DFT results

HISS run on trigonal Zn4Cd4S5Te3 (#156) finished: computed energy separation between the highest filled and lowest empty states = 0.940 eV
r²SCAN+rVV10 with HSE06 band edges run on SiC(100) (F-43m) on a TiO2(100) (P42/mnm) substrate, coincidence cell 2 finished: valence band offset (SiC relative to TiO2) = 1.32 eV, conduction band offset (SiC relative to TiO2) = 0.171 eV